{"compound": "GeSiO4", "space_group": "I-4", "method": "G₀W₀@r2SCAN", "calculated Eg,dir − Eg (G0W0, no excitonic effects) [eV]": 0.07}